DFT results

| crystal | symmetry | method | result |
|---|---|---|---|
| tetragonal BaGeKLiO4 | I-4 | r²SCAN, for its lowest face | surface formation energy per unit area 0.44 J m⁻²; E_vac − E_VBM for this surface 4.48 eV |
| LiCaNi2P2 | P-3m1 | r²SCAN+rVV10, for its lowest face | surface formation energy per unit area 1.08 J m⁻²; work function 3.90 eV |